Simulation summary

r2SCAN gives BaRh$_2$Sn$_2$ [P4/nmm, no. 129] an E above hull of 22 meV atom⁻¹, an E$_{coh}$ per atom of 4.53 eV atom⁻¹, a N(E$_F$) of 0.67 per eV per atom, a band value of the electronic specific heat coefficient of 7.90 mJ/(mol K²), a calculated density of 8.27 g/cm3 and an E$_{form}$ (SOC) of -0.639 eV atom⁻¹. PBEsol+DMFT predicts that Ru$_2$Cu$_7$Al$_3$ [I-4m2, no. 119] (ε$_{biax}$ = +2% in the (001) plane) has a Sommerfeld coefficient γ of 19.84 mJ/(mol K²).